Computed values

orthorhombic CdZn3Te3Se [Pmm2] by hybrid DFT (HSE06) → unit cell volume 231.1 Å³, number of formula units Z 1
trigonal indium tellurate [P321] by DFT (r2SCAN) → volume of the unit cell 334.0 Å³, number of formula units Z 3, volume per atom 12.37 Å³
La2Mg2Rh4B [I4/mmm] by DFT (r2SCAN) → volume of the unit cell 323.6 Å³, number of formula units Z 2, volume per atom 17.98 Å³
tetragonal WTiPd4 [P4/mmm] by DFT (r2SCAN) → unit cell volume 90.44 Å³, number of formula units Z 1
PbCdSSe [R3m] by DFT (PBEsol) → unit cell volume (hexagonal axes) 284.9 Å³, number of atoms in the cell 12
cubic calcium antimonide [P213] by r2SCAN+rVV10 → cell volume (Z = 4) 764.8 Å³
hexagonal Ti4C2SbAs [P-6m2] by DFT (PBEsol) → unit cell volume 109.7 Å³, number of atoms in the cell 8
monoclinic Bi2OS2 [C2/m] by r2SCAN+D4 → volume of the unit cell 470.2 Å³, number of formula units Z 4
Cs3Li2Cl5 [Imm2] by PET-OMAD-S (machine-learned potential) → unit cell volume (20 atoms) 563.0 Å³
christelite (Cu2Zn3(SO4)2(OH)6·4H2O) by DFT (r2SCAN) → unit cell volume (Z = 1) 357.6 Å³, volume per atom 9.170 Å³
ZrNbMoC2 [R3m] by DFT (PBEsol) → cell volume (hexagonal axes) 194.3 Å³, number of formula units Z 3
orthorhombic NbCuCoAg [Pmmm] by DFT (PBEsol) → volume of the unit cell (Z = 1) 55.46 Å³
rhombohedral La2ZnPtO6 [R-3] by DFT (r2SCAN) → unit cell volume (hexagonal axes) 376.7 Å³, number of formula units Z 3, volume per atom 12.56 Å³
trigonal zinc tantalate [P-31m] by DFT (r2SCAN) → volume of the unit cell 104.1 Å³, number of atoms in the cell 9, volume per atom 11.57 Å³
monoclinic Bi3SbTe6 [Cm] by PET-OMat-S+D3(BJ) (machine-learned potential) → cell volume V (20 atoms) 667.7 Å³
orthorhombic PtSiS [Pca21] by DFT (r2SCAN) → unit cell volume (Z = 4) 196.1 Å³
monoclinic Ge3Sn3Si2 [Cm] by vdW-DF2 → cell volume 514.2 Å³, number of formula units Z 2
Sr2ZrSnO6 [P4/mmm] by rigid-ion Morse (force field) → cell volume V 139.5 Å³, number of atoms in the cell 10
monoclinic Co2Au10In3Sn [Cm] by DFT (PBEsol) → volume of the conventional unit cell 549.8 Å³, number of atoms in the cell 32
Li3NbTe4 [P-43m] by r2SCAN+rVV10 → conventional cell volume 276.8 Å³, number of atoms in the cell 8, volume per atom 34.60 Å³
hexagonal Mg2Co [P6222] by MACE-MPA-0 (machine-learned potential) → unit cell volume 309.0 Å³, number of formula units Z 6, volume per atom 17.17 Å³
trigonal SrMg2N2 [P-3m1] by vdW-DF → unit cell volume (Z = 1) 76.49 Å³, volume per atom 15.30 Å³
YTaO4 [Pmn21] by r2SCAN+SOC → unit cell volume (Z = 2) 151.9 Å³
orthorhombic Ru5Ni3Ir3Co [Imm2] by DFT (r2SCAN) → cell volume 308.1 Å³, number of formula units Z 2